Calculated properties

With r2SCAN meta-GGA, we obtain for rhombohedral Ce2ThB6C3 [R-3m, No. 166] a ρ of 7.08 g/cm^3, a decomposition energy ΔEd (compound minus competing phases) of -11 meV atom⁻¹, an atomization energy per atom of 6.76 eV per atom and a N(EF) of 0.35 per eV per atom. Calculations on monoclinic Cd3SeS2 [Cc, No. 9] with r2SCAN+rVV10 yield a ρ of 5.09 g/cm^3, a decomposition energy ΔEd (compound minus competing phases) of 4 meV atom⁻¹ and an atomization energy per atom of 2.90 eV per atom. Calculations on hexagonal ruthenium diselenide (RuSe2) [P63/mmc, No. 194] with r2SCAN+D3(BJ) yield a ρ of 7.075 g/cm^3, a ⟨dNN⟩ of 2.487 Å, an a-axis length of 3.427 Å, a unit cell dimension c of 11.95 Å and a shortest Ru–X distance (X any atom) of 2.487 Å. In the lab, RuSe2 (pyrite, Pa-3) shows a density of 8.25 g/cm³. Calculations on orthorhombic Ti3Mo [Cmcm, No. 63] with GGA-PBEsol yield a ρ of 6.251 g/cm^3, a ⟨dNN⟩ of 2.666 Å, an a-axis length of 6.517 Å, a lattice constant b of 8.996 Å, a unit cell dimension c of 4.342 Å and a Mo-site bond length averaged over the 10 nearest neighbours of 2.795 Å. Calculations on a-GeSbS (atomic ratio Ge:Sb:S = 27:38:35) with r2SCAN+rVV10 (remark: a learned potential made the glass) yield a mass density of 4.68 g/cm^3. With r2SCAN+rVV10, we obtain for tetragonal Ba3IrO5 [P4bm, No. 100] a ρ of 7.04 g/cm^3, a decomposition energy ΔEd (compound minus competing phases) of 10 meV atom⁻¹ and an atomization energy per atom of 5.52 eV per atom. With r2SCAN+rVV10, we obtain for monoclinic Y2TaPdS6 [P21/c, No. 14] a ρ of 5.57 g/cm^3, a decomposition energy ΔEd (compound minus competing phases) of 101 meV atom⁻¹, an atomization energy per atom of 5.57 eV per atom and a N(EF) of 0.38 per eV per atom. With r2SCAN meta-GGA, we obtain for monoclinic Ru2CuSn [P21/m, No. 11] (non-spin-polarized) a ρ of 10.37 g/cm^3, an atomization energy per atom of 4.92 eV per atom and a N(EF) of 0.56 per eV per atom. Calculations on cubic Ba2TiNbO6 [Fm-3m, No. 225] with r2SCAN+U yield a ρ of 6.39 g/cm^3. Calculations on imiterite (Ag2HgS2) with rev-vdW-DF2 yield a ρ of 7.76 g/cm^3 and a decomposition energy ΔEd (compound minus competing phases) of 8 meV atom⁻¹. Measurements on Ag2HgS2 (P21/c) find a density of 7.846 g/cm³ (imiterite, calculated from cell, X-ray). Calculations on monoclinic Cu2Tl2SiGeSe8 [C2, No. 5] with r2SCAN meta-GGA yield a ρ of 5.742 g/cm^3, a ⟨dNN⟩ of 2.396 Å, an a-axis length of 8.353 Å, a lattice constant b of 10.52 Å, a unit cell dimension c of 8.353 Å and a conventional unit cell angle β of 90.00 degrees. With r2SCAN meta-GGA, we obtain for tetragonal La3BiO2 [I4/mmm, No. 139] a ρ of 7.60 g/cm^3, a decomposition energy ΔEd (compound minus competing phases) of 96 meV atom⁻¹, an atomization energy per atom of 5.71 eV per atom and a N(EF) of 0.63 per eV per atom.